Q: What does MACE-MPA-0 (machine-learned potential) give for KLiBi2O6 in R3?
A: The conventional cell volume (hexagonal axes) is 431.0 Å³ and the number of formula units Z is 3.